Calculated properties

Al2CuAgO4 in P-6m2
functional: PBEsol
volume of the unit cell (Z = 1): 83.55 Å³

BaMgSnSb2 in Cmc21
functional: r2SCAN+rVV10
volume of the unit cell (Z = 4): 657.2 Å³

MgZn3S2Se2 in R3m
functional: BEEF-vdW
volume of the unit cell (hexagonal axes, 24 atoms): 550.9 Å³

CdZnV2O7 in Ima2
functional: PBE+U
volume of the unit cell (44 atoms): 509.1 Å³

YZn2MoO6 in R-3m
functional: r2SCAN
volume of the unit cell (hexagonal axes, 30 atoms): 354.9 Å³

CsMn2P2 in I4/mmm
functional: r2SCAN
volume of the unit cell: 243.7 Å³
number of atoms in the cell: 10

Sn2Ti2S3Te5 in P3m1
functional: r2SCAN+rVV10
volume of the unit cell: 316.8 Å³
number of formula units Z: 1

B2 CoFe in Pm-3m
functional: SCAN
volume of the unit cell: 22.82 Å³
number of atoms in the cell: 2

GeBr5Cl in P1
functional: rev-vdW-DF2
volume of the unit cell (Z = 1): 235.7 Å³
volume per atom: 33.67 Å³

Li2BeGeSe4 in I-4
functional: r2SCAN
volume of the unit cell: 346.4 Å³
number of formula units Z: 2

CuHg2BS4 in I-4
functional: r2SCAN
volume of the unit cell (16 atoms): 307.5 Å³

27R-SiC in R3m
functional: PET-OMat-S (machine-learned potential)
volume of the unit cell (hexagonal axes, Z = 27): 566.5 Å³

Tl7SbH12 in Pm
functional: r2SCAN
volume of the unit cell (20 atoms): 453.8 Å³
volume per atom: 22.69 Å³

Y2BiSbO6 in R3
functional: PBEsol
volume of the unit cell (hexagonal axes): 471.5 Å³
number of atoms in the cell: 30

β-BaZn2As2 in I4/mmm
functional: r2SCAN+rVV10
volume of the unit cell (Z = 2): 226.4 Å³

SnGeSi2Se8 in Pmmm
functional: MACE-MPA-0 (machine-learned potential)
volume of the unit cell: 290.3 Å³
number of formula units Z: 1
volume per atom: 24.19 Å³

MgOs2Si2 in I4/mmm
functional: r2SCAN
volume of the unit cell (Z = 2): 158.8 Å³

Bi2Te2Se in R-3m
functional: PBE+D3(BJ)
volume of the unit cell (hexagonal axes, Z = 3): 475.9 Å³

RbCu4Se3 in P4/mmm
functional: r2SCAN
volume of the unit cell: 161.0 Å³
number of formula units Z: 1

Sr2VTaO6 in I4/m
functional: PBE+U
volume of the unit cell: 258.0 Å³
number of atoms in the cell: 20

KTeSe in C2/c
functional: r2SCAN+rVV10
volume of the unit cell: 873.1 Å³
number of formula units Z: 8

Ba in Im-3m
functional: PET-OMAD-S (machine-learned potential)
volume of the unit cell (2 atoms): 116.1 Å³
volume per atom: 58.06 Å³

MnFe3 in C2/m
functional: PBE
remark: doubtful
volume of the unit cell (8 atoms): 89.19 Å³
volume per atom: 11.15 Å³

SbAs7S12 in Pm
functional: PET-MAD-S 1.6+D3(BJ) (machine-learned potential)
volume of the unit cell (20 atoms): 452.4 Å³

C12H8N2O4S2 in C2/c
functional: r2SCAN+rVV10
volume of the unit cell (112 atoms): 1221 Å³

Fr2MnI4Cl2 in I4/mmm
functional: PBEsol
volume of the unit cell: 674.8 Å³
number of atoms in the cell: 18
volume per atom: 37.49 Å³

SrMo2O4 in Imma
functional: PBEsol
volume of the unit cell: 346.9 Å³
number of formula units Z: 4

TiCu2Al in P4mm
functional: r2SCAN
volume of the unit cell: 54.30 Å³
number of formula units Z: 1
volume per atom: 13.57 Å³

rock-salt SnAs in Fm-3m
functional: r2SCAN
volume of the unit cell (8 atoms): 189.8 Å³
volume per atom: 23.73 Å³

Pt4Cu in R-3m
functional: PBEsol
volume of the unit cell (hexagonal axes): 215.8 Å³
number of atoms in the cell: 15

Ta3ZnN in Cmcm
functional: r2SCAN
volume of the unit cell: 282.8 Å³
number of atoms in the cell: 20

CuMg2CrSe4 in Cmmm
functional: r2SCAN+rVV10
volume of the unit cell (Z = 2): 301.1 Å³